First-principles data

PBEsol gives As1 Mg1 Sb1 (Pna21) (remark: doubtful) a mean electronic dielectric constant ε∞ of 11.10 and a n∞ (orientational average) of 3.331.
PBEsol gives Cd1 Mg2 Te6 Zn3 (P3m1) (remark: doubtful) a mean electronic dielectric constant ε∞ of 7.770 and a n∞ (orientational average) of 2.788.
r2SCAN gives Li2Po (Fm-3m) a mean electronic dielectric constant ε∞ of 5.278, a n∞ (orientational average) of 2.297 and an optical birefringence (extraordinary minus ordinary) of 0.000.
r2SCAN+D4 predicts that Mg2ZnS2Se (Cmc21) has a mean electronic dielectric constant ε∞ of 4.441 and a n∞ (orientational average) of 2.107.
r2SCAN+D3(BJ)-ATM predicts that indium oxide (Pnma) (remark: doubtful) has a mean electronic dielectric constant ε∞ of 5.473 and a n∞ (orientational average) of 2.340. Experimentally, In2O3 (Ia-3) has an electronic permittivity of 4.5 and a refractive index of 1.95 (at 1250 nm).
LDA predicts that Rb2HOCl (P21/m) has a mean electronic dielectric constant ε∞ of 2.492 and a n∞ (orientational average) of 1.579.
r2SCAN+D3(BJ)-ATM predicts that Na3 O8 P2 Sc1 (C2/m) has a mean electronic dielectric constant ε∞ of 2.709 and a n∞ (orientational average) of 1.646.
PBEsol gives scandium(III) selenide (R-3) (remark: doubtful) a mean electronic dielectric constant ε∞ of 10.34, a mean phonon thermal conductivity κph at a temperature of 300 K of 3.752 W m⁻¹ K⁻¹, a κph(300 K) perpendicular to the c axis of 4.060 W m⁻¹ K⁻¹, a c-axis κ_lat at 300 K of 3.135 W m⁻¹ K⁻¹, a κl,avg (300 K, no isotope scattering) of 3.798 W m⁻¹ K⁻¹ and a n∞ (orientational average) of 3.216.